Formula	Symmetry	Method	Result
LaYBC2	I4mm	DFT-r2SCAN	energy above hull (E_hull) 54 meV per atom; cohesive energy E_c 6.36 eV per atom; total density of states (TDOS) at E_F 0.31 per eV per atom; bare electronic specific heat coefficient γ 3.70 mJ/(mol K²); density 5.47 g cm⁻³
Y2RhIn8	P4/mmm	DFT-r2SCAN	energy above hull (E_hull) 0.0 meV per atom; cohesive energy E_c 3.53 eV per atom; total density of states (TDOS) at E_F 0.36 per eV per atom; bare electronic specific heat coefficient γ 9.3 mJ/(mol K²); density 7.73 g cm⁻³
Bi5Sb2O12	C2/m	DFT-r2SCAN	energy above hull (E_hull) 128 meV per atom; cohesive energy E_c 3.95 eV per atom; total density of states (TDOS) at E_F 0.08 per eV per atom; bare electronic specific heat coefficient γ 3.6 mJ/(mol K²); density 8.28 g cm⁻³; SOC-corrected formation energy -1.169 eV per atom
TaW2B	Cmcm	r2SCAN, harmonic, at constant volume	r2SCAN harmonic phonon heat capacity at 298 K 84.0 J/(mol K)
Zr2Mn3Ni4	C2/m	DFT-r2SCAN	energy above hull (E_hull) 71 meV per atom; cohesive energy E_c 4.68 eV per atom; total density of states (TDOS) at E_F 0.70 per eV per atom; bare electronic specific heat coefficient γ 14.76 mJ/(mol K²); density 7.73 g cm⁻³
Cr4TlGa	P4/nmm	PBEsol+DMFT	electronic specific heat coefficient 41.340 mJ/(mol K²)
HfIr3	Pm-3m	DFT-r2SCAN	energy above hull (E_hull) 0.0 meV per atom; cohesive energy E_c 7.78 eV per atom; total density of states (TDOS) at E_F 0.66 per eV per atom; bare electronic specific heat coefficient γ 6.20 mJ/(mol K²); density 20.47 g cm⁻³; SOC-corrected formation energy -0.845 eV per atom
kagome LuV6Sn6	-	DFT-r2SCAN	energy above hull (E_hull) 0.0 meV per atom; cohesive energy E_c 4.24 eV per atom; total density of states (TDOS) at E_F 0.30 per eV per atom; bare electronic specific heat coefficient γ 9.1 mJ/(mol K²); density 8.35 g cm⁻³; SOC-corrected formation energy -0.241 eV per atom
PdPt3Cu2	P-3m1	DFT-r2SCAN	energy above hull (E_hull) 7 meV per atom; cohesive energy E_c 4.96 eV per atom; total density of states (TDOS) at E_F 0.78 per eV per atom; bare electronic specific heat coefficient γ 11.04 mJ/(mol K²); density 16.05 g cm⁻³; SOC-corrected formation energy -0.130 eV per atom
KBiTe2	R-3m	r2SCAN+rVV10	lattice vibrational entropy at 50 K 40.4 J/(mol K); lattice vibrational entropy at 100 K 92.4 J/(mol K); lattice vibrational entropy at 200 K 156.4 J/(mol K); lattice vibrational entropy at 298 K 195.2 J/(mol K); lattice vibrational entropy at 600 K 264.4 J/(mol K); lattice vibrational entropy at 1000 K 315.2 J/(mol K)
Zn4Ga2Al	R-3m	DFT-r2SCAN	energy above hull (E_hull) 90 meV per atom; cohesive energy E_c 2.08 eV per atom; total density of states (TDOS) at E_F 0.29 per eV per atom; bare electronic specific heat coefficient γ 4.69 mJ/(mol K²); density 6.39 g cm⁻³
Sr5Al5Sb	P-6m2	DFT-r2SCAN	energy above hull (E_hull) 18 meV per atom; cohesive energy E_c 3.18 eV per atom; total density of states (TDOS) at E_F 0.09 per eV per atom; bare electronic specific heat coefficient γ 2.3 mJ/(mol K²); density 3.64 g cm⁻³; SOC-corrected formation energy -0.498 eV per atom